DFT results

CaPdH (space group P213); r2SCAN; net magnetic moment: 0.00 μB/formula unit
OsRbO₄ (space group I4₁/a); r2SCAN; net magnetic moment: 0.00 μB/formula unit
C16 FeZr₂; r2SCAN; net magnetic moment: 1.55 μB/formula unit
spinel cadmium indate; r2SCAN+rVV10; net magnetic moment: 0.00 μB/formula unit
Ga18Al17Ge2As35 (space group P1); r2SCAN; net magnetic moment: 0.00 μB/formula unit
Fe₇As (space group C2/m); r2SCAN; net magnetic moment: 18.38 μB/formula unit
Pd5Au2Sn (space group I4/mmm); r2SCAN+rVV10; net magnetic moment: 0.00 μB/formula unit
Pr2NiGa12 (space group P4/nbm); r2SCAN (remark: 4f moments left out); net magnetic moment: 0.00 μB/formula unit
Zr5C3N2 (space group R-3m); r2SCAN; net magnetic moment: 0.00 μB/formula unit
FeSbO₄ (iron antimonate) (space group Pnc2); r2SCAN+U; net magnetic moment: 0.00 μB/formula unit
PdCs₂I₂Cl₄ (space group I4/mmm); HSEsol; net magnetic moment: 0.00 μB/formula unit
Ni₄PdCo (space group P2/m); r2SCAN+rVV10 (remark: doubtful: the cells may be in different spin or electronic states, so their differences needn't come from the stated change; another spin order may be lower); net magnetic moment: 5.41 μB/formula unit
RuKO₂F (space group I4₁/a); r2SCAN; net magnetic moment: 0.00 μB/formula unit
In₂Ti₅Hf (space group I4/mmm); r2SCAN; net magnetic moment: 0.00 μB/formula unit
CuPSe (space group C222₁); r2SCAN; net magnetic moment: 0.00 μB/formula unit
FeRu2OsGeSi3 (space group P21); r2SCAN (remark: the magnetic order is undecided); net magnetic moment: 2.02 μB/formula unit